{"formula": "CdGeAsSb", "sg": "No. 9", "case": "-1% biaxial strain parallel to (100)", "xc": "PET-OMat-S (machine-learned potential)", "remark": "without LO-TO splitting", "highest optical phonon frequency at Γ [cm⁻¹]": 244}
{"formula": "PtCd15", "sg": "No. 187", "xc": "PET-OMAD-S (machine-learned potential)", "remark": "without LO-TO splitting", "highest optical phonon frequency at Γ [cm⁻¹]": 151}
{"formula": "CaMnF6", "sg": "No. 148", "case": "+1.5% biaxial strain parallel to (0001)", "xc": "HSE06", "remark": "without LO-TO splitting", "highest optical phonon frequency at Γ [cm⁻¹]": 656}
{"formula": "γ-eucryptite (LiAlSiO4)", "sg": "No. 7", "xc": "r2SCAN", "remark": "without LO-TO splitting", "highest optical phonon frequency at Γ [cm⁻¹]": 1099}